Computed values

crystal & space group & method & result \\
\hline
RbMnFeS3 & C2/c & r2SCAN+rVV10 & volume of the conventional unit cell (Z = 16) 2290 Å³ \\
PtCuAl$_{2}$ & P3m1, trigonal & PBEsol & volume of the conventional unit cell (4 atoms) 57.43 Å³ \\
MgV$_{2}$O$_{4}$ & I4$_{1}$/amd, tetragonal & r2SCAN & volume of the conventional unit cell 295.7 Å³; number of formula units Z 4; volume per atom 10.56 Å³ \\
BaCuGa$_{3}$ & I4mm, tetragonal & r2SCAN & volume of the conventional unit cell (Z = 2) 212.8 Å³ \\